Calculations on wurtzite MgTe in P63mc, #186 (-2% uniaxial deformation along [11-20]) with BLYP yield a min. optical phonon freq. at Γ (imag. as negative) of 45.70 cm⁻¹.

Calculations on the Al8Cr4Tb(001) surface in I4/mmm, #139 with DFT-r2SCAN yield a WF of 3.8 eV.

With r2SCAN+D3(BJ), we obtain for ZnCsSbBr6 in P312, #149 (remark: doubtful) a CBM effective mass of 1.53 m_e.

Calculations on Na2TeO3 in P21/c, #14 with DFT-r2SCAN yield a specific heat c_v at 298 K of 0.561 kJ/(kg K).

Calculations on Mo3TaS3Se5 in P3m1, #156 with GFN1-xTB (tight binding) (remark: doubtful: it relaxed to a cell whose proportions differ from the given one's by over 8%) yield an average DOS within approximately ±0.4 eV of the Fermi level of 0.306 states/eV per atom.

With DFT-r2SCAN, we obtain for C_{S}–Re_{W} in tungstenite (WS2) in P63/mmc, #194 (remark: the donor level of Re_W is probably too deep) a pairing energy for (C_{S}–Re_{W})^× formed from C_{S}′ + Re_{W}^• (isolated defects minus complex) of 0.70 eV and a pairing energy for (C_{S}–Re_{W})′ formed from C_{S}′ + Re_{W}^× (isolated defects minus complex) of 0.92 eV.

With DFT-r2SCAN, we obtain for InSrAsO in P63mc, #186 a hull distance of 1 meV per atom, a cohesive energy of 4.16 eV atom⁻¹ and a crystal density of 5.25 g/cm3.

Calculations on Ni2Ca3As4 in C2/m, #12 with DFT-r2SCAN yield a mean atoms-in-molecules (AIM) basin volume for Ca of 13.8 Å³, a mean atoms-in-molecules (AIM) basin volume for Ni of 17.8 Å³ and a mean atoms-in-molecules (AIM) basin volume for As of 26.2 Å³.

With DFT-r2SCAN, we obtain for Al4Ni2LaCa in Amm2, #38 a mean interband ε″ (800–2500 nm) of 30.

With DFT-r2SCAN, we obtain for Ba2CoB2O6 in R-3m (+3.6% biaxial strain in the (0001) plane, other dimensions held) a total magnetic moment per atom of 0.3 μ_B/atom.

With DFT-r2SCAN, we obtain for TlAg2GaS4 in I-4 a hull distance of 16 meV per atom, a cohesive energy of 3.24 eV atom⁻¹, a crystal density of 5.44 g/cm3 and a SOC-corrected formation energy of -0.422 eV atom⁻¹.

Calculations on CdI2-type CoBr2 with r2SCAN+U+rVV10 yield a hull distance of 0.0 meV per atom and a crystal density of 4.90 g/cm3. As measured, it has a density of 4.849 g/cm³ (C6).